Calculated properties

We ran r²SCAN on CaHf₂N₃ (P6₃/mmc, hexagonal) and found that its energy above hull is 18 meV/atom, its cohesive energy is 6.71 eV/atom, its states at Fermi level is 0.18 per eV per atom, its unenhanced Sommerfeld coefficient is 2.58 mJ/(mol K²), its density is 9.74 g/cm³ and its formation energy with spin-orbit coupling is -1.839 eV/atom.